When AlS (R-3m) (on the lattice of GaS) is calculated with mTASK, the calculated direct gap E$_{g}$,dir is 3.769 eV.

When LaPt$_{2}$Al (R$\bar{3}$m) is calculated with HSE12s, the mean density of states in a window of roughly ±0.2 eV centred on E$_{F}$ is 0.444 states/eV per atom and the avg. Fermi velocity v$_{F}$ is 6.354 10⁵ m/s.

When SrRhIrSn$_{2}$ (P4/nmm) is calculated with r2SCAN, the product of resistivity and electron mean free path along the least favourable axis is 51.1 ×10⁻¹⁶ Ω m².

We ran r2SCAN on a Vac$_{\mathrm{Rh}}$ (q = 0) center in CaRhSn$_{2}$ (Cmcm) (under rhodium-rich conditions) and found that its unrelaxed defect formation energy is 1.89 eV and its change in net magnetic moment is 0.0 μB.

When CdGa$_{4}$As$_{4}$Te (R3m) is calculated with r2SCAN, the volume per atom is 25 Å³ per atom.

When CoNpF$_{6}$ (C2/m) is calculated with r²SCAN+U, the n-type DOS effective mass is 41 m0, the effective density of states in the conduction band at 300 K is 6.6e+21 cm^-3, the gap to the next-higher conduction band in the same spin channel is 0.13 eV, the hole effective mass is 48 m0, the valence-band density-of-states effective mass is 31 m0 and the VB effective density of states at 300 K is 4.3e+21 cm^-3.

When NdMgNi$_{4}$H$_{7}$ (F$\bar{4}$3m) is calculated with r2SCAN, the lightness (L*) is 66, the colour parameter a* is 12, the CIELAB b* is 2 and the C* (CIELAB color) is 12.

We ran r²SCAN+rVV10 on Pbcn W2C(101) on Fm-3m K2SnCl6(111) (remark: this method failed a lab check: work of separation) and found that its work of separation per unit area is 1.78 J/m2.

We ran r²SCAN+U on RaCuFeCmO5 (P4mm) and found that its E$_{form}$ is -2.3 eV per atom.

We ran DD-RSH-CAM on a Li$_{\mathrm{Sr}}$ center in SrZn$_{2}$As$_{2}$ (P$\bar{3}$m1) and found that its ε(1-/0) − E$_{v}$ is 0.01 eV and its E$_{c}$ − ε(1-/0) is 1.31 eV.

We ran r2SCAN on AgRuO$_{3}$ (Pmmm) and found that its spectral reflectance R(λ) at 450 nm is 37 %, its spectral reflectance R(λ) at 550 nm is 35 %, its spectral reflectance R(λ) at 633 nm is 33 % and its spectral reflectance R(λ) at 650 nm is 34 %.

When CaMg$_{2}$As$_{2}$ (P$\bar{3}$m1) is calculated with r2SCAN, the explicit (electron-phonon) part of the temperature derivative of the energy gap at 300 K is -0.25 meV/K, the electron-phonon zero-point renormalization of the band gap (fixed lattice) is -70 meV and the phonon-induced band gap shift at 300 K (fixed lattice, including zero-point motion) is -115 meV.

When EuNiGe2 (Cmcm) is calculated with r2SCAN (remark: metallic, and in good metals electrons carry most of the heat), the bulk/shear modulus ratio is 1.75, the speed of sound (longitudinal) is 4.42 km/s, the S-wave velocity V$_{S}$ is 2.52 km/s, the mean sound velocity v$_{m}$ is 2.80 km/s, the Debye temp. is 314 K and the theoretical minimum κ$_{L}$ is 0.75 W/(m K).

We ran PBEsol on Zr$_{5}$Ge$_{2}$Te$_{4}$ (R$\bar{3}$m) and found that its electrical resistivity of a square nanowire 8 nm wide at 300 K is 109.1 μΩ-cm.

When an Al$_{\mathrm{i}}$ center in Ba$_{3}$Al$_{3}$As$_{5}$ (R$\bar{3}$c) is calculated with HSE06, the ε(2+/3+) − E$_{v}$ is 0.53 eV, the E$_{c}$ − ε(2+/3+) is 1.42 eV, the ε(1+/2+) − E$_{v}$ is 0.55 eV, the E$_{c}$ − ε(1+/2+) is 1.40 eV, the ε(0/1+) − E$_{v}$ is 1.43 eV and the E$_{c}$ − ε(0/1+) is 0.52 eV.

When InGaSb$_{2}$ (I$\bar{4}$2d) is calculated with r²SCAN+rVV10, the elastic constant C$_{11}$ is 76.4 GPa, the elastic constant C$_{12}$ is 37.9 GPa, the elastic constant C$_{13}$ is 37.9 GPa, the elastic constant C$_{33}$ is 74.8 GPa, the elastic constant C$_{44}$ is 36.0 GPa and the elastic constant C$_{66}$ is 36.1 GPa.